Simulation summary

Q: What does DFT (PBE) give for InGa₂AlSe₆ (Cm)?
A: The unit cell volume (20 atoms) is 526.2 Å³.

Task: estimate the DFT (r2SCAN) result for BaSrHfPbO₆ (Pmm2) (remark: doubtful).
Answer: cell volume (Z = 1) 148.0 Å³

Q: What does DFT (r2SCAN) give for tetragonal Nb₅Ge₃?
A: The unit cell volume is 533.1 Å³ and the number of atoms in the cell is 32.

Q: What does hybrid DFT (HSE06) give for orthorhombic LuGaO₃?
A: The unit cell volume (Z = 4) is 214.0 Å³.

Q: What does DFT (LDA) give for willemite-II Si₃N₄?
A: The cell volume V (Z = 4) is 263.5 Å³.

Q: What does PET-OMat-S (machine-learned potential) give for TiCoNiAl (Pmmm)?
A: The unit cell volume (4 atoms) is 50.56 Å³.

Q: What does DFT (PBE) give for rock-salt RbH (Fm-3m)?
A: The conventional cell volume (8 atoms) is 221.4 Å³.

Q: What does r2SCAN+D4 give for Li₂IBr (P3m1)?
A: The unit cell volume is 106.3 Å³ and the number of atoms in the cell is 4.

Q: What does DFT (r2SCAN) give for Ni₅CoPd₃Pt (Pmm2)?
A: The unit cell volume (10 atoms) is 125.2 Å³.

Q: What does DFT (PBEsol) give for Rb₂NbCl₃F (Immm) (remark: doubtful: two programs disagree under PBEsol)?
A: The volume of the conventional unit cell is 342.9 Å³, the number of atoms in the cell is 14 and the volume per atom is 24.49 Å³.

Task: estimate the LAK result for Na₃Ag₅Se₄ (P4̄3m).
Answer: cell volume 290.0 Å³ and number of atoms in the cell 12

Task: estimate the hybrid DFT (HSE06) result for Zn2GaAsN4 (I-4).
Answer: volume of the unit cell (16 atoms) 182.4 Å³

Task: estimate the DFT (r2SCAN) result for U₅ZrC₃ (P3m1).
Answer: conventional cell volume (9 atoms) 139.6 Å³

Task: estimate the DFT (PBE) result for MgThO₃ (Pnma).
Answer: cell volume V (Z = 4) 252.0 Å³

Task: estimate the HSEsol result for FePt (Pmma).
Answer: cell volume V 55.66 Å³ and number of formula units Z 2

Q: What does DFT (PBEsol) give for baryte (BaSO₄)?
A: The unit cell volume is 342.0 Å³, the number of formula units Z is 4 and the volume per atom is 14.25 Å³.